DFT results

According to CHGNet 0.3.0+D3(BJ) (machine-learned potential), gallium monoarsenide (GaAs) has a unit cell volume (Z = 4) of 179.1 Å³.

At the PET-MAD-S 1.6 (machine-learned potential) level, Ti2TaGe3 in Cmmm shows a unit cell volume of 193.8 Å³, a number of atoms in the cell of 12 and a volume per atom of 16.15 Å³.

According to MACE-MPA-0+D3(BJ) (machine-learned potential), tetragonal Br2 Cl1 Cs1 Pb1 in P4/mmm, #123 has a unit cell volume of 200.7 Å³, a number of atoms in the cell of 5 and a volume per atom of 40.14 Å³.

At the r2SCAN level, Ga2Al4P2Sb3As in P1 shows a unit cell volume (Z = 1) of 299.1 Å³ and a volume per atom of 24.92 Å³.

According to HSEsol, orthorhombic iron ditelluride has a unit cell volume of 122.5 Å³ and a number of atoms in the cell of 6.

At the r2SCAN level, tetragonal Fe1 Si3 Y1 in I4mm, #107 shows a unit cell volume (10 atoms) of 156.5 Å³ and a volume per atom of 15.65 Å³.

According to BEEF-vdW, monoclinic F5 La1 Sr1 in C2/c, #15 has a unit cell volume of 451.8 Å³, a number of formula units Z of 4 and a volume per atom of 16.14 Å³.

At the r2SCAN level, BiSnSbO6 in P312 shows a unit cell volume (9 atoms) of 123.4 Å³.